DFT-HSE06 gives TiZnGa (P63/mmc) a volume of the unit cell (Z = 2) of 91.11 Å³ and a volume per atom of 15.19 Å³. DFT-PBE gives BaCaZr2O6 (P4/mmm) a volume of the unit cell of 146.4 Å³, a number of formula units Z of 1 and a volume per atom of 14.64 Å³. DFT-PBEsol gives GeGa2S4 (I-4m2) a volume of the unit cell (14 atoms) of 255.9 Å³ and a volume per atom of 18.28 Å³. optB86b-vdW predicts that Ag3Sb (P-3m1) has a volume of the unit cell (4 atoms) of 78.98 Å³.